Computed values

orthorhombic Co1 Sb2 Sc3 (Pnma, No. 62) by r²SCAN -> number of electrons in occupied 3d states per Sc atom 1.9, normalized first moment of the occupied Sc 3d projected density of states about EF -1.97 eV, number of electrons in occupied 3d states per Co atom 8.0, normalized first moment of the occupied Co 3d projected density of states about EF -1.72 eV, number of electrons in occupied 5s states per Sb atom 1.5, normalized first moment of the occupied Sb 5s projected density of states about EF -10.25 eV